DFT results

With r²SCAN, we obtain for orthorhombic PdFe in Pmma a plasma frequency of 6.38 eV, an rms Fermi velocity ⟨v_F²⟩^(1/2) of 5.93 ×10⁵ m/s, a figure of merit ρ_0λ of 9.14 ×10⁻¹⁶ Ω m², a lowest plasma frequency ω_p of 6.11 eV, a largest principal plasma frequency of 6.81 eV and a resistivity × MFP along the best axis of 6.72 ×10⁻¹⁶ Ω m².
Calculations on orthorhombic RhErSi in Pnma with r²SCAN yield an axial strain ε_a (%) at a volume strain of 1% of 0.32, a percent change in lattice parameter b per 1% change in volume of 0.27 and a relative change in cell parameter c (%) for a relative volume change of 1% of 0.41.
With HSE, we obtain for tetragonal PtAc2BaO5 in P4/mbm a theoretical minimum direct band gap of 3.99 eV, a theoretical band gap including spin-orbit coupling of 3.45 eV and a theoretical smallest direct gap including spin–orbit coupling (SOC) of 3.67 eV.
Calculations on tetragonal In2Rh in P4/mmm with GGA-PBEsol yield a density of states within about 0.2 eV of the Fermi energy of 0.487 states/eV per atom, an average Fermi velocity of 7.220 10⁵ m/s, a G_VRH of 48.09 GPa, a Young's modulus (Voigt–Reuss–Hill average) of 126.0 GPa, a c11 of 193.0 GPa and a c12 of 39.25 GPa.